Computed values

| crystal | symmetry | case | method | remark | result |
|---|---|---|---|---|---|
| Sr2Cu3ZnAs4 | P-4m2 | - | r2SCAN meta-GGA | - | mean Bader basin volume V_Bader of Sr 18.2 Å³; mean Bader basin volume V_Bader of Cu 14.6 Å³; mean Bader basin volume V_Bader of Zn 14.7 Å³; mean Bader basin volume V_Bader of As 24.0 Å³ |
| Cu2BaSe2 | P-3m1 | (11-20) surface, film 6.3 angstroms in thickness | HISS+SOC | - | VBM depth below vacuum 4.2 eV |
| ordered MgSi0.5Ge0.5O3 | C2/m | - | GGA-PBEsol | - | ⟨ε_∞⟩ 3.715; isotropically averaged refractive index n(λ → ∞) 1.927 |
| ZrMnSn | P63/mmc | - | r2SCAN meta-GGA | - | crystal density 7.49 g/cm³ |
| Sr2Ca2P2O | I4/mmm | - | r2SCAN meta-GGA | without LO-TO splitting | highest Γ-point phonon frequency 412 cm⁻¹ |
| Pt7CaBa2B2 | R-3m | - | r2SCAN meta-GGA | metallic, and in good metals electrons carry most of the heat | Pugh's ratio B/G 2.41; longitudinal speed of sound 3.92 km s⁻¹; S-wave velocity V_S 2.03 km s⁻¹; average speed of sound 2.27 km s⁻¹; T_D 258 K; amorphous limit of the lattice thermal conductivity 0.65 W/m-K |
| RhCs3F6 | R-3 | - | BLYP | doubtful: it includes the strain energy of another functional's geometry | E − E(C2/m) -0.11 meV/atom |
| ordered CdGeAs0.5P1.5 | C2 | Cu-on-Cd substitution (Cu_Cd) | r2SCAN, against HSE06's band edges | - | defect acceptor level above the valence band edge 0.05 eV; deepest defect level measured from the nearest band edge 0.05 eV |
| Sr3BiMnO6 | P21/c | - | r2SCAN+U | - | largest sphere-integrated spin magnetisation 3.13 μB; energy of the lowest competing magnetic order relative to the lowest altermagnetic order 0.0 meV per magnetic atom |
| WHf2VC4 | Pmmm | - | GGA-PBEsol | - | mean atomic volume 11 Å3/atom |
| ordered Sr0.5Ca0.5Cu2Al | P-6m2 | - | r2SCAN meta-GGA | - | plasma frequency ω_p 5.85 eV; root-mean-square Fermi velocity 8.14 ×10⁵ m/s; λ × ρ_0 12.6 ×10⁻¹⁶ Ω m²; smallest intraband plasma frequency 2.68 eV; ħω_p (max) 6.92 eV; product of resistivity and electron mean free path along the most favourable axis 9.31 ×10⁻¹⁶ Ω m² |
| Zr2Ni2SnSb | I-42d | - | r2SCAN meta-GGA | - | interband imaginary permittivity ε″ at 3 eV 23; interband imaginary permittivity ε″ at 5 eV 12 |